Computed values

Within r²SCAN, NaCl-type AsPa is found to have a volume of the unit cell (8 atoms) of 193.3 Å³.
Within r²SCAN, Ga3Al5P8 (space group R3m) is found to have a unit cell volume (hexagonal axes) of 981.7 Å³ and a number of formula units Z of 3.
Within r²SCAN, AgGa (space group P6̄m2) is found to have a cell volume (Z = 1) of 33.97 Å³.
Within CHGNet 0.3.0 (machine-learned potential), Ba₄Bi₃ (space group I4̄3d) is found to have a unit-cell volume of 1263 Å³ and a number of atoms in the cell of 28.
Al₂LuY (space group P4/mmm) was studied in r2SCAN+SOC, where its volume of the conventional unit cell (4 atoms) equals 89.24 Å³ and its volume per atom equals 22.31 Å³.
Within PBEsol, AsCu₂Ga₄PSe₄ (space group C222) is found to have a volume of the unit cell (Z = 2) of 514.2 Å³.
PbSnS2 (space group R-3m) was studied in LDA, where its cell volume (hexagonal axes, Z = 3) equals 286.5 Å³ and its volume per atom equals 23.88 Å³.
PbRuSe₄ (space group Cmmm) was studied in MACE-MPA-0 (machine-learned potential), where its conventional cell volume equals 328.5 Å³ and its number of formula units Z equals 2.
LaO₆TaTi (space group P312) was studied in r²SCAN, where its volume of the unit cell equals 121.7 Å³, its number of formula units Z equals 1 and its volume per atom equals 13.52 Å³.
Within r²SCAN, Al₂Ge₄LaSr₂ (space group C2/m) is found to have a unit cell volume of 429.5 Å³ and a number of atoms in the cell of 18.
Within r²SCAN, HfTaBC (space group Cmcm) is found to have a cell volume V of 191.7 Å³ and a number of atoms in the cell of 16.
Br₅ClFr₂Mn₂ (space group Amm2) was studied in PBEsol (remark: not the ground state), where its volume of the conventional unit cell equals 634.9 Å³ and its number of formula units Z equals 2.
Within r²SCAN, B₆Sc₂Ta (space group P6/mmm) is found to have a volume of the unit cell (Z = 1) of 86.67 Å³.
NaO₄V₂ (space group C2/c) was studied in r²SCAN, where its cell volume V equals 327.0 Å³ and its number of atoms in the cell equals 28.
GaRhTi₆ (space group P4/mmm) was studied in r²SCAN, where its cell volume equals 128.7 Å³ and its number of formula units Z equals 1.
Pt₃SiSr₄ (space group Pmm2) was studied in r²SCAN, where its unit cell volume (Z = 1) equals 220.6 Å³.
Within PET-OMAD-S (machine-learned potential), c-boron monoarsenide is found to have a unit cell volume of 109.1 Å³ and a number of formula units Z of 4.
IrNiPdRh (space group P4mm) was studied in r²SCAN, where its conventional cell volume (4 atoms) equals 53.64 Å³ and its volume per atom equals 13.41 Å³.
Cr₅Te₈ (space group P3̄m1) was studied in r²SCAN, where its unit cell volume equals 337.6 Å³, its number of formula units Z equals 1 and its volume per atom equals 25.97 Å³.
Within PBEsol, NiPt₇ (space group Fm3̄m) is found to have a cell volume (Z = 4) of 466.0 Å³.
Ca3Al3Si2TaO14 (space group P321) was studied in PBEsol, where its cell volume (23 atoms) equals 271.3 Å³ and its volume per atom equals 11.80 Å³.
Within BEEF-vdW, NbSn3S8 (space group P-3m1) is found to have a unit-cell volume of 300.1 Å³, a number of atoms in the cell of 12 and a volume per atom of 25.01 Å³.
Within r²SCAN, OsSiTi (space group P6̄2m) is found to have a unit cell volume (9 atoms) of 125.3 Å³ and a volume per atom of 13.92 Å³.
CN₂Zr₄ (space group I4/mmm) was studied in r2SCAN+SOC, where its cell volume V (14 atoms) equals 198.9 Å³.
AsPZn₃ (space group Cmme) was studied in PBEsol, where its cell volume (Z = 4) equals 375.8 Å³ and its volume per atom equals 18.79 Å³.
cubic caesium tin bromide (space group Pm3̄m) was studied in PBE+SOC, where its cell volume (Z = 1) equals 206.4 Å³.
AlCa₄Ga₂ (space group R3̄m) was studied in MACE-MPA-0 (machine-learned potential), where its unit cell volume (hexagonal axes, 21 atoms) equals 588.1 Å³.
CSi₃ (space group R3m) was studied in GFN1-xTB (tight binding), where its unit-cell volume (hexagonal axes, 12 atoms) equals 195.3 Å³.
Within PBEsol, BaS₄SrTi (space group I4mm) is found to have a cell volume V (14 atoms) of 332.1 Å³.
AlCsO₄Si (space group C2) was studied in SevenNet-l3i5 (machine-learned potential), where its volume of the unit cell equals 475.9 Å³ and its number of formula units Z equals 4.
ZrNi3Si2 (space group C2/m) was studied in r²SCAN, where its cell volume V equals 467.3 Å³, its number of formula units Z equals 6 and its volume per atom equals 12.98 Å³.
BeHg₃Te₄ (space group P4̄3m) was studied in SOGGA, where its unit cell volume equals 244.5 Å³ and its number of atoms in the cell equals 8.